Simulation summary

N on O's site in RbTmO2 (space group R-3m) (in the growth that favours it most) was studied in r2SCAN with HSE06 band edges, where its E_form at the VBM (q = +2) equals 0.50 eV, its E_form at the VBM (q = +1) equals 1.05 eV, its E_form at the VBM (q = 0) equals 2.43 eV and its E_form at the VBM (q = -1) equals 4.90 eV.
Silver replacing cadmium (Ag(Cd)) in CdPdF6 (cadmium palladium fluoride) (space group R-3) (in the growth that favours it most) was studied in r2SCAN with HSE06 band edges, where its E_form at the VBM (q = 0) equals 0.03 eV and its E_form at the VBM (q = -1) equals 2.70 eV.
Al on Si's site in FeSi2 (space group Cmce) (site 16g at 0.13 0.04 0.73, in the growth that favours it most) was studied in r2SCAN with HSE06 band edges, where its E_form at the VBM (q = 0) equals 0.68 eV and its E_form at the VBM (q = -1) equals 0.93 eV.
Aluminum replacing zirconium (Al(Zr)) in Hf3ZrO8 (hafnium zirconium oxide) (space group P-1) (in the growth that favours it most) was studied in r2SCAN with HSE06 band edges, where its E_form at the VBM (q = +1) equals 2.04 eV, its E_form at the VBM (q = 0) equals 2.62 eV and its E_form at the VBM (q = -1) equals 3.81 eV.
A lithium self-interstitial (Li(i)) in LiBeP (lithium beryllium phosphide) (space group P4/nmm) (in the growth that favours it most) was studied in r2SCAN with HSE06 band edges, where its E_form at the VBM (q = +1) equals 0.24 eV and its E_form at the VBM (q = 0) equals 1.99 eV.
Nitrogen replacing sulfur (N(S)) in Zn3TeS2 (space group Cc) (site 4a at 0.4 0.26 0.64, in the growth that favours it most) was studied in r2SCAN with HSE06 band edges, where its E_form at the VBM (q = 0) equals 2.56 eV and its E_form at the VBM (q = -1) equals 2.64 eV.
Terbium replacing sodium (Tb(Na)) in KNa2P3O9 (space group P-1) (site 2i at 0.23 0.93 0.83, in the growth that favours it most) was studied in r2SCAN with HSE06 band edges (remark: further charges may be stable), where its E_form at the VBM (q = +2) equals -5.75 eV.
Within r2SCAN with HSE06 band edges, a zinc self-interstitial (Zn(i)) in Zn3WN4 (zinc tungsten nitride) (space group Pmn21) (in equilibrium with the phases into which the crystal would decompose) (remark: further charges may be stable) is found to have an E_form at the VBM (q = +2) of -0.76 eV, an E_form at the VBM (q = +1) of 1.91 eV and an E_form at the VBM (q = 0) of 4.62 eV.
Fluorine replacing selenium (F(Se)) in La3ZnGaSe7 (lanthanum zinc gallium selenide) (space group P63) (site 6c at 0.09 0.57 0.73, in the growth that favours it most) was studied in r2SCAN+rVV10 with HSE06 band edges, where its E_form at the VBM (q = +1) equals 0.31 eV, its E_form at the VBM (q = 0) equals 2.23 eV and its E_form at the VBM (q = -1) equals 3.35 eV.
N on O's site in CuNbO3 (space group C2/m) (site 4i at 0.13 0 0.44, in the growth that favours it most) was studied in r2SCAN with HSE06 band edges (remark: further charges may be stable), where its E_form at the VBM (q = 0) equals 3.67 eV and its E_form at the VBM (q = -1) equals 4.16 eV.
Within r2SCAN with HSE06 band edges, samarium replacing calcium (Sm(Ca)) in Ca4GeN4 (space group P21/c) (site 4e at 0.05 0.08 0.38, in the growth that favours it most) is found to have an E_form at the VBM (q = +1) of -1.28 eV and an E_form at the VBM (q = 0) of 1.16 eV.
A vacancy on the sulfur sublattice (V(S)) in AgBi2InS5 (silver bismuth indium sulfide) (space group Cmc21) (site 4a at 0 0.43 0.93, in the growth that favours it most) was studied in r2SCAN with HSE06 band edges, where its E_form at the VBM (q = +2) equals -0.88 eV, its E_form at the VBM (q = 0) equals 0.74 eV, its E_form at the VBM (q = -1) equals 2.28 eV and its E_form at the VBM (q = -2) equals 3.58 eV.
Within r2SCAN with HSE06 band edges, F on S's site in Mg2SeS (space group P3m1) (in the growth that favours it most) is found to have an E_form at the VBM (q = +1) of -1.15 eV, an E_form at the VBM (q = 0) of 1.87 eV and an E_form at the VBM (q = -1) of 5.27 eV.
Within r2SCAN with HSE06 band edges, lanthanum replacing strontium (La(Sr)) in Sr2Bi2O2S3 (space group C2/m) (in the growth that favours it most) is found to have an E_form at the VBM (q = +1) of -0.86 eV and an E_form at the VBM (q = -1) of 2.85 eV.
Within r2SCAN with HSE06 band edges, a hydrogen interstitial defect (H(i)) in orthorhombic WO3 (space group Pbcn) (in the growth that favours it most) is found to have an E_form at the VBM (q = +1) of -2.48 eV and an E_form at the VBM (q = 0) of 0.40 eV.
Within r2SCAN with HSE06 band edges, sulfur replacing nitrogen (S(N)) in Ca3VN3 (calcium vanadium nitride) (space group Cmcm) (site 8g at 0.19 0.62 0.25, in the growth that favours it most) is found to have an E_form at the VBM (q = 0) of 1.94 eV and an E_form at the VBM (q = -1) of 3.85 eV.